Computed values

| crystal | symmetry | method | C11 [GPa] | C12 [GPa] | C13 [GPa] | C33 [GPa] | C44 [GPa] | C14 [GPa] |
|---|---|---|---|---|---|---|---|---|
| Hf4InAlC2 | P-3m1 | DFT-r2SCAN | 301 | 67.2 | 67.6 | 268 | 99.5 | -0.4 |